bismuth magnesium zirconium oxide Bi2MgZrO6 (space group R3)
functional: r2SCAN shifted to the HSE06 gap
real part of the refractive index at 589 nm with the electric field perpendicular to c: 2.36
c-axis refractive index at 589 nm: 2.30

SrTe2O5 (space group P21/c)
functional: r2SCAN shifted to the HSE06 gap
real part of the refractive index for E ∥ b at 589 nm: 1.85
n (λ = 589 nm, E at 39° to a): 1.88
principal refractive index at 589 nm (axis inclined 14° to c): 1.98

K2BaPuF8 (space group I-4m2)
functional: r2SCAN shifted to the HSE06 gap
real part of the refractive index at 589 nm with the electric field perpendicular to c: 1.50
c-axis refractive index at 589 nm: 1.51

C2 N3 S3 (space group P2_1/c)
functional: r2SCAN+rVV10 shifted to the HSE06 gap
real part of the refractive index for E ∥ b at 589 nm: 0.09
n (λ = 589 nm, E at 28° to a): 2.23
principal refractive index at 589 nm (axis inclined 14° to c): 2.85